Calculated properties

W2Si3C5 (#44) (-1.5% uniaxial strain along [010]) was studied in r²SCAN, where its atomic volume equals 11.5 Å^3/atom.
AgMnTeO6 (P-31c) was studied in r²SCAN, where its density of states at the Fermi level with spin-orbit coupling equals 0.29 per eV per atom.
Within r²SCAN+U, 6H-NiRbF3 is found to have an E_above_hull of 0.0 meV atom⁻¹ and a crystal density of 4.73 g/cm³. As measured, NiRbF3 (P63/mmc) has a density of 4.74 g/cm³ (6H, powder, X-ray density, X-ray diffraction).
WCaBa2N4 (#61) was studied in HSE, where its theoretical min. direct gap equals 3.49 eV, its theoretical Eg (with SOC) equals 3.46 eV and its theoretical spin-orbit-corrected direct band-gap energy equals 3.48 eV.
Within BEEF-vdW, a neutral Al vacancy (site 1 of 3) in Al4ZnAg3Ba2 (#115) (30-atom cell, from the pure elements) (remark: doubtful: it includes the strain energy of another functional's geometry) is found to have a formation energy E_f of 0.56 eV.
rutile FeF2 (#136) was studied in MS2 (remark: in its own antiferromagnetic order), where its total magnetic moment per atom equals 0.00 μB/atom. Experiment gives FeF2 (amorphous) a saturation moment per atom of 1.3 μB (film, approximate; saturated at high field, below 21 K, magnetization).
the Cd(0001)/B2O3(01−11) interface was studied in r²SCAN+rVV10 with HSE06 band edges, where its Schottky barrier height for electrons equals 2.74 eV.
Nb5Ta3 (#229) was studied in HSE, where its enthalpy of formation equals 0.00 eV/atom.
Rb4PtP2 (R-3m) was studied in r²SCAN+rVV10, where its atomic volume equals 36.9 Å^3/atom.
Holes in SmTaO4 (P2/c) was studied in HSE, where its S at carrier concentration 1e+18 cm⁻³ and T = 900 K equals 800 μV K⁻¹, its S at carrier concentration 1e+19 cm⁻³ and T = 900 K equals 601 μV K⁻¹, its S at carrier concentration 1e+20 cm⁻³ and T = 900 K equals 405 μV K⁻¹ and its S at carrier concentration 1e+21 cm⁻³ and T = 900 K equals 226 μV K⁻¹.
Within r²SCAN, Cu3Y8Si3S21 (#4) is found to have an E_above_hull of 64 meV atom⁻¹, a cohesive energy of 5.03 eV/atom and a crystal density of 3.76 g/cm³.
Within r²SCAN+rVV10 shifted to the HSE06 gap, Ag3TeS3Cl (R3m) is found to have a theoretical excess of the optical onset over the energy gap of 0.25 eV, an E_onset (direct absorption, α = 10/μm) of 2.75 eV, a 589 nm absorption coefficient due to k-conserving transitions of 0.00 per μm and a η_max of an ideal 0.5 μm thick solar cell (direct transitions only) of 11.3 %.
Cr2CeNa3Se6 (#12) was studied in r²SCAN, where its density of states at the Fermi energy equals 0.27 per eV per atom.
Mg2PbSe2Te (#71) (+0.75% uniaxial strain along [001]) was studied in GGA-PBEsol, where its atomic volume equals 25.4 Å^3/atom.
Mg5Cu6Zn (Immm) was studied in r²SCAN, where its hyperbolic spectral bandwidth Δ(ħω) equals 0.00 eV and its interband ε2 averaged over 800–2500 nm equals 27.
Al12SrO19 (#194) was studied in HSE, where its theoretical band gap Eg equals 6.55 eV. In the lab, it shows a band gap of 7.6 eV (magnetoplumbite, approximate).